Computed values

- UO₂(O₂)·4H₂O (C2/c): r2SCAN+rVV10 shifted to the HSE06 gap refractive index at 589 nm (perpendicular to the bc plane) 1.62, refractive index at 589 nm (along b) 1.73, refractive index at 589 nm (along c) 1.76; vs observed: refractive index 1.545 (studtite, at 589 nm, least principal value), refractive index 1.533 (at 589 nm, least principal value)
- SnMgGe₂O₆ (C2/c): r²SCAN nearest neighbours (Ge–O) 1.72 Å, nearest neighbours (Mg–O) 1.97 Å, nearest neighbours (Sn–O) 2.09 Å
- ZnFeO(PO4) (Cc): r2SCAN+U and HSE06 electronic permittivity 3.55, ionic permittivity 12.5, refractive index 1.89, birefringence 0.241, reflectance below the gap 0.094, electronic polarisability 10.2 Å³ per formula unit
- TiZrNb₂N₄ (P3m1): PET-OMAD-S (machine-learned potential) (remark: without LO-TO splitting) highest zone-center phonon 672 cm⁻¹
- Zn₆PdNi (P4/mmm): r²SCAN states at the Fermi level per eV per atom of its element (Ni 3d) 0.54, states at the Fermi level per eV per atom of its element (Pd 4d) 0.15, states at the Fermi level per eV per atom of its element (Zn 3d) 0.007
- Ca2Ta2O7 (C2/m), F on O's site, site 8j at 0.23 0.16 0.21: r2SCAN with HSE06 band edges unpaired electrons (charge +1) 0.00, unpaired electrons (charge 0) 1, unpaired electrons (charge -1) 0.00
- NiMn₂Ge (P4/mmm): GGA-PBEsol magnetic moment 1.16 μB per atom
- Pt₂P₃N (P2₁): r²SCAN (remark: without LO-TO splitting) highest zone-center phonon 716 cm⁻¹
- L12 InAg₃, -1% [111] uniaxial strain: HSE (remark: doubtful: the k-mesh, or the interpolation on it, may be too coarse) lowest optical phonon at the zone centre (negative if imaginary) 91.87 cm⁻¹
- β-NaFeO2-type MgSiN₂, P on the Si site (P_{Si}): r2SCAN with HSE06 band edges unpaired electrons (charge +1) 0.00, unpaired electrons (charge 0) 1, unpaired electrons (charge -1) 0.00
- Ta₂TiC₃ (Immm): r²SCAN calculated band gap with spin-orbit coupling 0.00 eV
- Ti4RhIr (C2/m): r²SCAN bulk modulus 183 GPa